DFT results

Task: estimate the r2SCAN result for the ScB4(100) surface (space group P4/mbm, No. 127) (13.8 Å thick layer).
Answer: density of electronic states g(E) within roughly 0.2 eV on either side of the Fermi level 0.185 states/eV per atom

Task: estimate the PBEsol result for the TaMn(110) surface (space group Pm-3m, No. 221) (spin polarisation off).
Answer: E_vac − EF 4.72 eV

Task: estimate the r2SCAN result for La4PtS7 (space group C2/m, No. 12).
Answer: cell volume per atom 25.0 Å³ per atom

Q: What does RPBE give for the (010) face of NiP (nickel monophosphide) (space group Pbca, No. 61) (remark: on (010), next to Ni)?
A: The dissociative adsorption barrier of gas-phase CH4 (RPBE) is 2.07 eV, the RPBE energy of the CH4 dissociation transition state relative to the gas-phase molecule and clean surface is 2.07 eV and the dissociative chemisorption energy of CH4 with fragments on neighbouring sites at the RPBE level is 1.98 eV.